Crystal & Space group & System & Functional & Remark & Result \\
\hline
cubic ordered Hg$_{0.25}$Cd$_{0.75}$Te & P$\bar{4}$3m, cubic & n-type conduction & r²SCAN + SOC & The undoped crystal's own electrons and holes change the coefficient by 10 μV/K or more up to 10¹⁸ per cm³ at 900 K, and the second set's often at heavier doping and lower temperature too. Those values hang on the gap, and on giving electrons and holes the same relaxation time. r2SCAN usually makes a gap too narrow. HSE06 gives these bands a gap of 0.82 eV & thermopower at 900 K for a doping level of 1e+18 cm⁻³ -244 μV/K; thermopower at 900 K for a doping level of 1e+19 cm⁻³ -144 μV/K \\
SrAuScTe3 & P21/m & holes & r²SCAN + SOC & The undoped crystal's own electrons and holes change the coefficient by 10 μV/K or more up to 10¹⁹ per cm³ at 600 K and up to 10¹⁹ at 900 K, and the second set's often at heavier doping and lower temperature too. Those values hang on the gap, and on giving electrons and holes the same relaxation time. r2SCAN usually makes a gap too narrow. HSE06 gives these bands a gap of 0.57 eV & thermopower at 900 K for a doping level of 1e+18 cm⁻³ 26 μV/K; thermopower at 900 K for a doping level of 1e+19 cm⁻³ 110 μV/K; thermopower at 900 K for a doping level of 1e+20 cm⁻³ 162 μV/K; thermopower at 900 K for a doping level of 1e+21 cm⁻³ 62 μV/K \\
orthorhombic TiP$_{2}$ & Pnma, orthorhombic & holes & r²SCAN + SOC & The undoped crystal's own electrons and holes change the coefficient by 10 μV/K or more up to 10²¹ per cm³ at 300 K, up to 10²¹ at 600 K and up to 10²¹ at 900 K, and the second set's often at heavier doping and lower temperature too. Those values, of which some even have their sign reversed, hang on the overlap, and on giving electrons and holes the same relaxation time. r2SCAN can close a real gap & thermopower at 900 K for a doping level of 1e+18 cm⁻³ -26 μV/K; thermopower at 900 K for a doping level of 1e+19 cm⁻³ -26 μV/K; thermopower at 900 K for a doping level of 1e+20 cm⁻³ -25 μV/K \\
hexagonal SnAgSc & P$\bar{6}$2m, hexagonal & n-type conduction & HSE06 + SOC & - & thermopower at 900 K for a doping level of 1e+18 cm⁻³ -4 μV/K; thermopower at 900 K for a doping level of 1e+19 cm⁻³ -4 μV/K; thermopower at 900 K for a doping level of 1e+20 cm⁻³ -7 μV/K; thermopower at 900 K for a doping level of 1e+21 cm⁻³ -18 μV/K \\